{"formula": "a-SiO2/largely crystalline HfO2 stack with a dipole layer of 75% P/25% Ge oxide", "xc": "r²SCAN", "remark": "a learned potential made the glass", "added thickness [Å]": 3.630, "energy per cation from its crystalline oxide [eV]": -0.499}